DFT results

formula, space group, case, method, remark, result
CuHf3In3Na2S12, P-1, -, r²SCAN+rVV10, -, density 5.01 g/cm³; energy above competing phases 38 meV/atom; cohesive energy 4.68 eV/atom
Fe3Al2Si, P-3m1, "In substituting for Si, 1 in 9", BEEF-vdW, -, density of states within about 0.4 eV of the Fermi level 0.747 states/eV per atom; spin polarisation near the Fermi level -38.11 %; net spin moment of the cell 11.43 μB; largest spin moment on one atom 1.103 μB
NaGdO2 (sodium gadolinium oxide), I41/amd, -, DFT-r2SCAN, -, isochoric specific heat at 298 K 0.402 J/(g K)
I4/mcm Pt3Ge(101) on P212121 BaGeO3(001), -, -, r²SCAN+rVV10, -, shortest distance across 1.91 Å; interface dipole 2.29 eV
LaMg8Pd4 intermetallic, I4/mmm, -, DFT-r2SCAN, -, shear modulus 26.6 GPa; Young's modulus 71.1 GPa; Poisson ratio 0.33; density 4.99 g/cm³; hydrostatic bulk modulus 71.4 GPa; universal anisotropy index 1.9
YbAgMo2O8 (ytterbium silver molybdenum oxide), I-4, -, DFT-r2SCAN, -, effective density of valence states at 300 K 1.1e+21 per cm³; distance to the next valence band of its spin 0.01 eV; distance to the valence top of the other spin 0.05 eV
corundum-type In2O3, R-3c, "N replacing O (N_{O}), in the growth that favours it most", r²SCAN with HSE06 band edges, -, formation energy with Fermi level at valence band top (charge +3) -0.83 eV; formation energy with Fermi level at valence band top (charge +2) 0.29 eV; formation energy with Fermi level at valence band top (charge 0) 2.91 eV; formation energy with Fermi level at valence band top (charge -1) 5.16 eV
Cu3AlGa2Te6, Cm, Cm order with 40% unlike pairs, DFT-PBEsol, -, density of states within about 0.4 eV of the Fermi level 0.172 states/eV per atom; energy relative to the P31m order -12.15 meV/atom
AlNbO4, P2/c, electrons, HSE06 with spin–orbit coupling, -, Seebeck coefficient at 900 K (doping 1e+18 per cm³) -792 μV/K; Seebeck coefficient at 900 K (doping 1e+19 per cm³) -593 μV/K; Seebeck coefficient at 900 K (doping 1e+20 per cm³) -396 μV/K; Seebeck coefficient at 900 K (doping 1e+21 per cm³) -210 μV/K
Sr4AgTa3O12 (strontium silver tantalum oxide), P21/c, (10-1) facet, DFT-r2SCAN, -, surface energy 0.77 J/m2
Rb3PaU3Te8 (rubidium protactinium uranium telluride), R-3m, -, r²SCAN+rVV10, -, field gradient Vzz (Rb) -2.94 ×10²¹ V/m²; field gradient's asymmetry (Rb) 0.30; quadrupole coupling size (Rb) 9.49 MHz; highest NQR line (Rb) 4.82 MHz
As2Ba2Cd2MnO2, I4/mmm, (105) facet, DFT-r2SCAN, -, surface ionization energy 3.40 eV
Rh3S8, R-3, -, DFT-r2SCAN, -, volume 16.7 Å³/atom
Y12Fe6Bi intermetallic, Im-3, -, DFT-r2SCAN, -, formation energy -0.04 eV/atom
CaRu2P2 (calcium ruthenium phosphide), I4/mmm, n-type conduction, r²SCAN with spin–orbit coupling, "The undoped crystal's own electrons and holes change the coefficient by 10 μV/K or more up to 10²¹ per cm³ at 300 K, up to 10²¹ at 600 K and up to 10²¹ at 900 K, and the second set's often at heavier doping and lower temperature too. Those values hang on the overlap, and on giving electrons and holes the same relaxation time. r2SCAN can close a real gap. HSE06 gives these bands no gap", Seebeck coefficient at 300 K (doping 1e+18 per cm³) -1 μV/K; Seebeck coefficient at 300 K (doping 1e+19 per cm³) -1 μV/K; Seebeck coefficient at 300 K (doping 1e+20 per cm³) -1 μV/K; Seebeck coefficient at 300 K (doping 1e+21 per cm³) -1 μV/K
Cr4SnSe8 (chromium tin selenide), F-43m, -, DFT-r2SCAN, -, rms displacement along one axis at 298 K (Cr) 0.094 Å; rms displacement along one axis at 298 K (Sn) 0.090 Å; rms displacement along one axis at 298 K (Se) 0.096 Å
Au6AgSn intermetallic, P-6m2, "neutral antisite Ag on the Au sublattice (Ag_{Au}) (site 2 of 2), 24-atom cell, from the pure elements", DFT-HSE06, doubtful: it includes the strain energy of another functional's geometry, formation energy -0.09 eV
CsRbPb2Cl6, Pmn21, on the lattice of CsRbPb2Br6, DSH, -, calculated smallest direct gap 5.985 eV
GeIn2Na2S6, Cc, -, DFT-r2SCAN, -, formation energy -0.93 eV/atom
Bi2Ge3S6, R3m, -, r²SCAN with spin–orbit coupling, "The undoped crystal's own electrons and holes change the coefficient by 10 μV/K or more up to 10²¹ per cm³ at 300 K, up to 10²¹ at 600 K and up to 10²¹ at 900 K, and the second set's often at heavier doping and lower temperature too. Those values, of which some even have their sign reversed, hang on the overlap, and on giving electrons and holes the same relaxation time. r2SCAN can close a real gap. HSE06 gives these bands no gap", "undoped conductivity over relaxation time (a, 300 K) 51 ×10¹⁸ per Ω m s; undoped conductivity over relaxation time (a, 600 K) 48 ×10¹⁸ per Ω m s; undoped conductivity over relaxation time (a, 900 K) 46 ×10¹⁸ per Ω m s"
Pd12Au3In intermetallic, P4/mmm, -, DFT-r2SCAN, -, plasma frequency 5.18 eV; rms Fermi velocity 3.91 ×10⁵ m/s; resistivity times mean free path 9.12 ×10⁻¹⁶ Ω m²; lowest plasma frequency 4.93 eV; highest plasma frequency 5.29 eV; resistivity times mean free path along best axis 8.80 ×10⁻¹⁶ Ω m²
Ca2MgWO6 (calcium magnesium tungsten oxide), C2/m, -, DFT-r2SCAN, -, "electrons per atom (filled shells, W 5d) 3.1; band centre from the valence band top (filled shells, W 5d) -4.16 eV; electrons per atom (filled shells, O 2p) 5.1; band centre from the valence band top (filled shells, O 2p) -2.02 eV"
SrFe4P12, Im-3, -, DFT-r2SCAN, -, mean Bader basin volume (Sr) 15.0 Å³; mean Bader basin volume (Fe) 10.2 Å³; mean Bader basin volume (P) 15.3 Å³
Y4AuS2 (yttrium gold sulfide), Cmcm, -, DFT-r2SCAN, -, mean Bader basin volume (Y) 17.9 Å³; mean Bader basin volume (Au) 41.5 Å³; mean Bader basin volume (S) 27.3 Å³
SrMgPt, P-62m, -, DFT-r2SCAN, -, interband ε2 (0.5 eV) 24; interband ε2 (0.75 eV) 45; interband ε2 (1 eV) 32; interband ε2 (1.25 eV) 28; interband ε2 (1.5 eV) 29; interband ε2 (2 eV) 14
ZnIn5S8 (zinc indium sulfide), F-43m, -, DFT-r2SCAN, -, plasma frequency 2.91 eV; rms Fermi velocity 6.00 ×10⁵ m/s; resistivity times mean free path 35.4 ×10⁻¹⁶ Ω m²
Ge7Si3, R3m, -1% biaxial strain in the (0001) plane, DFT-r2SCAN, -, lowest optical phonon at the zone centre (negative if imaginary) 52.08 cm⁻¹
PbBi4Te7 (lead bismuth telluride), P-3m1, valence-band holes, HSE06 with spin–orbit coupling, -, Seebeck coefficient at 300 K (doping 1e+18 per cm³) 122 μV/K; Seebeck coefficient at 300 K (doping 1e+19 per cm³) 268 μV/K; Seebeck coefficient at 300 K (doping 1e+20 per cm³) 110 μV/K
TaNiCu2 intermetallic, Pmmn, -, DFT-r2SCAN, -, nearest neighbours (Cu–Cu) 2.51 Å; nearest neighbours (Ta–Ni) 2.53 Å
TlInMo2O8 (thallium indium molybdenum oxide), Pnma, -, DFT-r2SCAN, -, field gradient Vzz (Tl) -7.10 ×10²¹ V/m²; field gradient's asymmetry (Tl) 0.60; field gradient Vzz (In) 1.58 ×10²¹ V/m²; field gradient's asymmetry (In) 0.85; quadrupole coupling size (In) 29.6 MHz; highest NQR line (In) 4.62 MHz
ZnInGaO4 (zinc indium gallium oxide), R3m, Gd replacing Ga (Gd_{Ga}), DD-RSH-CAM, -, zero phonon line (electron capture at charge +1) 3.51 eV; relaxation energy (electron capture at charge +1) 1.17 eV; mean phonon energy (electron capture at charge +1) 46 meV; lower bound on the Huang Rhys factor (electron capture at charge +1) 25.6; classical barrier to nonradiative capture (electron capture at charge +1) 1.18 eV; emission peak if radiative (electron capture at charge +1) 2.35 eV
As2Na2Si, Ibam, -, DFT-r2SCAN, -, bulk modulus 30 GPa